Crystal; Space group; Case; Functional; Result
Al0.1875Ga0.8125P/Al0.375Ga0.625P on GaP(001); -; -; HSE06 + SOC; "conduction band offset (second layer relative to the first layer) -0.122 eV; valence band offset (first layer relative to the second layer) 0.105 eV; calculated bandgap of the first layer 2.233 eV; calculated bandgap of the second layer 2.215 eV"
Ti3Pt4As4; I-42m; -; r2SCAN; "electron DOS mass mde 1.1 m_e; effective density of states in the conduction band at 300 K 3e+19 per cm³; energy offset of the second conduction band from the first 0.00 eV; effective mass (holes) 0.95 m_e; valence-band density-of-states effective mass 1.0 m_e; VB effective density of states at 300 K 2.7e+19 per cm³"
Li2Ga; Cmcm; -; r2SCAN; "C44 57.2 GPa; C55 11.3 GPa; C66 37.9 GPa"
AgNiGaF6; P-31c; -; r²SCAN+U and HSE06; "position of the strongest infrared absorption band 386 cm-1; integrated molar absorption coefficient of the strongest IR band 842 km/mol; sum of IR intensities 1787 km/mol; highest polar LO phonon frequency 540 cm-1"
Fe3Pt3Sb2As; P-6; cell parameters taken from Fe3Ni3Sb2As; PBEsol+DMFT; "maximum PM-phase persistent d-shell moment 1.923 μB; largest instantaneous d-shell magnetic moment 2.354 μB"
BaSi7N10; Pc; point defect C_N, 2a site at (0.46, 0.46, 0.15); HSE06; "(0/−) charge transition level above the VBM 1.94 eV; (0/−) charge transition level below the CBM 3.34 eV"
NbRuMo; P3m1; -; LDA; mean atomic volume 15.0 Å3/atom
Ba2YCoO5; P21; -; r²SCAN+U; "avg. Bader charge (Ba) 1.55 e; avg. Bader charge (Y) 2.16 e; avg. Bader charge (Co) 1.52 e; avg. Bader charge (O) -1.36 e"
Fe5Co4Ge; C2/m; -; r2SCAN; "largest atom-resolved magnetic moment 3.04 μB; net magnetization 2.08 T; spin polarization ratio at the Fermi energy (absolute value) 4 %; energy by which FM order is favored over the best competing order 142 meV per magnetic atom"
Mo2Se3Te; Pm; sheet, 3 layers; r²SCAN+rVV10; cleaving energy 0.35 J m⁻²
CuFe2(P2O7)2; P21/c; -; r²SCAN+U; Curie–Weiss temperature -26 K
ordered Hf0.5Zr0.5MoGe; I4mm; -; PBEsol; lowest ω_opt(Γ) (< 0 if imaginary) 102.7 cm-1
ordered Hf0.5Ti0.5As0.5P0.5; P-6m2; -; r2SCAN; ΔEf -1.30 eV/atom
FePt4; R-3m; -; r2SCAN; DOS at EF 0.94 per eV per atom
Zr2GaBi3; P-4m2; -; r2SCAN; "unscreened intraband plasma energy 3.80 eV; minimum unscreened ħω_p over polarizations 2.08 eV; lowest plasmon frequency 16.01 eV; fraction of incident sunlight absorbed by an opaque specimen 47 %; visible light transmission (VLT) through a 10 nm film 18 %; energy width ΔE of the hyperbolic window 0.00 eV"
monoclinic As2Se3(010)/cubic Ar(110) stack; -; -; r²SCAN+rVV10; "work of separation (WoS) 0.13 J m⁻²; closest atomic contact across the interface 3.54 angstrom; dipole potential step across the interface 0.09 eV"